* Te3MoO12 (space group Cmmm, no. 65): LDA volume of the conventional unit cell 426.5 Å³, number of atoms in the cell 32
* Be(OH)F (space group Pmn21): HSE06 unit-cell volume (8 atoms) 58.16 Å³
* CuSnTeSe (space group R3m, no. 160): PBE volume of the conventional unit cell (hexagonal axes) 282.7 Å³, number of formula units Z 3
* Co6BSiGe (space group P-6): r2SCAN (remark: doubtful) unit cell volume (Z = 1) 93.54 Å³, volume per atom 10.39 Å³
* Ag15InAl16Se24S8 (space group P1, no. 1): r2SCANh cell volume (64 atoms) 1526 Å³, volume per atom 23.85 Å³
* Sc3AlN2 (space group P63/mmc, no. 194): r2SCAN unit-cell volume 174.4 Å³, number of formula units Z 2
* Hf2Rh2Cu2InAl (space group P-4m2, no. 115): r2SCAN cell volume V 126.6 Å³, number of formula units Z 1
* Ti3Mo3B4 (space group Amm2, no. 38): r2SCAN volume of the conventional unit cell 227.2 Å³, number of atoms in the cell 20, volume per atom 11.36 Å³
* CdPbTe2 (space group R3m, no. 160): vdW-DF2 unit cell volume (hexagonal axes, 24 atoms) 1103 Å³
* Sb2Ga2Se3Te3 (space group P2/m): rev-vdW-DF2 cell volume (10 atoms) 275.2 Å³
* RbNi2F6 (space group Fd-3m, no. 227): r2SCAN unit-cell volume (72 atoms) 1007 Å³, volume per atom 13.99 Å³
* TaV2C3 (space group Immm, no. 71): PET-MAD-S 1.6 (machine-learned potential) unit cell volume (Z = 2) 116.7 Å³